Calculated properties

Calculations on orthorhombic CuMgO4Pt in Imma with r2SCAN yield a cell volume of 314.4 Å³, a number of atoms in the cell of 28 and a volume per atom of 11.23 Å³. Calculations on tetragonal CuMg3Sc4 in P4/mmm with PBEsol yield a volume of the unit cell of 169.5 Å³, a number of atoms in the cell of 8 and a volume per atom of 21.19 Å³. Calculations on monoclinic Ga2GeMgO6 in C2/c with r2SCAN yield a unit-cell volume of 852.0 Å³ and a number of atoms in the cell of 80. With SCAN, we obtain for hexagonal IrS2Tl in P6_3/mmc a conventional cell volume of 161.9 Å³ and a number of atoms in the cell of 8. Calculations on monoclinic Ba2IrO6Sr in C2/m with r2SCAN yield a unit cell volume (20 atoms) of 315.8 Å³. Calculations on Ca2TeF2 in I4/mmm with PET-MAD-S 1.6 (machine-learned potential) yield a cell volume (10 atoms) of 196.2 Å³ and a volume per atom of 19.62 Å³. With PET-OMat-S (machine-learned potential), we obtain for PbHgS2 in I4/mcm a cell volume (Z = 4) of 376.5 Å³. Calculations on rhombohedral GdInNiPd3 in R3m with SevenNet-0 (machine-learned potential) yield a volume of the unit cell (hexagonal axes) of 316.7 Å³, a number of atoms in the cell of 18 and a volume per atom of 17.59 Å³.